* Pa2SeCl8 (space group C2/m): r2SCAN+rVV10 shifted to the HSE06 gap n(0) 1.95, ε_inf 3.81, refractive index at a wavelength of 589 nm 2.10, long-wavelength refractive-index anisotropy 0.253, birefringence at 589 nm 0.451, E_onset (direct absorption, α = 1/μm) 2.72 eV
* CuPO4 (space group I-4, No. 82): r2SCAN shifted to the HSE06 gap n(0) 2.41, ε_inf 5.82, refractive index at a wavelength of 589 nm 3.31, long-wavelength refractive-index anisotropy 0.487, birefringence at 589 nm 0.525, E_onset (direct absorption, α = 1/μm) 2.27 eV
* K2Sc2PaSe6 (space group C2/m): r2SCAN+rVV10 shifted to the HSE06 gap n(0) 2.29, ε_inf 5.24, refractive index at a wavelength of 589 nm 2.37, long-wavelength refractive-index anisotropy 0.236, birefringence at 589 nm 0.256, E_onset (direct absorption, α = 1/μm) 1.85 eV
* Ba3BAsS7 (space group Pnma, No. 62): r2SCAN+rVV10 shifted to the HSE06 gap n(0) 2.21, ε_inf 4.89, refractive index at a wavelength of 589 nm 2.31, long-wavelength refractive-index anisotropy 0.098, birefringence at 589 nm 0.127, E_onset (direct absorption, α = 1/μm) 2.94 eV
* Ge4Te9 (space group Pca21, No. 29): r2SCAN+rVV10 shifted to the HSE06 gap n(0) 3.22, ε_inf 10.4, refractive index at a wavelength of 589 nm 3.98, long-wavelength refractive-index anisotropy 0.348, birefringence at 589 nm 0.745, E_onset (direct absorption, α = 1/μm) 1.35 eV
* CaGe(SO4)3 (space group R3c, No. 161): r2SCAN shifted to the HSE06 gap n(0) 1.60, ε_inf 2.57, refractive index at a wavelength of 589 nm 1.62, long-wavelength refractive-index anisotropy 0.000, birefringence at 589 nm 0.000, V_d 66
* PdSb2O6 (space group P-31m, No. 162): r2SCAN shifted to the HSE06 gap n(0) 2.13, ε_inf 4.52, refractive index at a wavelength of 589 nm 2.24, long-wavelength refractive-index anisotropy 0.013, birefringence at 589 nm 0.016, V_d 10
* YbAlO3 (ytterbium orthoaluminate) (space group Pnma, No. 62): r2SCAN shifted to the HSE06 gap n(0) 1.86, ε_inf 3.45, refractive index at a wavelength of 589 nm 1.88, long-wavelength refractive-index anisotropy 0.014, birefringence at 589 nm 0.015, V_d 50
* NiMnO2F2 (space group P2/c, No. 13): r2SCAN+U shifted to the HSE06 gap n(0) 2.09, ε_inf 4.37, refractive index at a wavelength of 589 nm 2.18, long-wavelength refractive-index anisotropy 0.205, birefringence at 589 nm 0.248, V_d 16
* Ac2RuO5 (space group I4/m, No. 87): r2SCAN shifted to the HSE06 gap n(0) 2.34, ε_inf 5.47, refractive index at a wavelength of 589 nm 2.55, long-wavelength refractive-index anisotropy 0.139, birefringence at 589 nm 0.281, E_onset (direct absorption, α = 1/μm) 2.53 eV
* apatite-type S-FAP: r2SCAN shifted to the HSE06 gap n(0) 1.63, ε_inf 2.67, refractive index at a wavelength of 589 nm 1.65, long-wavelength refractive-index anisotropy 0.000, birefringence at 589 nm 0.000, V_d 77; vs measured: refractive index = 1.63 (hexagonal, single crystal, average index)
* Ba3Lu2Zn5O11 (space group F-43m, No. 216): r2SCAN shifted to the HSE06 gap n(0) 1.93, ε_inf 3.72, refractive index at a wavelength of 589 nm 1.97, V_d 33, E_onset (direct absorption, α = 1/μm) 3.95 eV, calculated absorption onset relative to the band gap 0.01 eV
* CsCa(N3)3·H2O (space group P-1, No. 2): r2SCAN shifted to the HSE06 gap n(0) 1.76, ε_inf 3.09, refractive index at a wavelength of 589 nm 1.80, long-wavelength refractive-index anisotropy 0.626, birefringence at 589 nm 0.685, V_d 27
* RbCrW2O8 (space group P-3m1): r2SCAN+U shifted to the HSE06 gap n(0) 1.81, ε_inf 3.28, refractive index at a wavelength of 589 nm 1.85, long-wavelength refractive-index anisotropy 0.011, birefringence at 589 nm 0.008, V_d 34
* Cs2EuP4O12 (space group I-4, No. 82): r2SCAN shifted to the HSE06 gap n(0) 1.56, ε_inf 2.42, refractive index at a wavelength of 589 nm 1.57, long-wavelength refractive-index anisotropy 0.014, birefringence at 589 nm 0.014, V_d 62
* RbGd2CuS4 (space group Cmcm, No. 63): r2SCAN shifted to the HSE06 gap n(0) 2.38, ε_inf 5.67, refractive index at a wavelength of 589 nm 2.57, long-wavelength refractive-index anisotropy 0.141, birefringence at 589 nm 0.178, E_onset (direct absorption, α = 1/μm) 2.89 eV